DFT results

crystal  symmetry  theory  result
Ti-Ru-Al compound Ti6Ru7Al16  Fm-3m  r2SCAN  mean Ti Bader volume 12.8 Å^3; mean Ru Bader volume 33.4 Å^3; mean Al Bader volume 8.1 Å^3
Ca3MgNi  C2/m  r2SCAN  mean Ca Bader volume 20.7 Å^3; mean Mg Bader volume 59.3 Å^3; mean Ni Bader volume 32.9 Å^3
CsAcMnS4  P21/m  r2SCAN+rVV10  mean Cs Bader volume 38.4 Å^3; mean Mn Bader volume 11.1 Å^3; mean Ac Bader volume 24.1 Å^3; mean S Bader volume 32.3 Å^3
Sc-Ag-In compound Sc2AgIn3  Pmm2  r2SCAN  mean Sc Bader volume 13.8 Å^3; mean Ag Bader volume 24.0 Å^3; mean In Bader volume 26.5 Å^3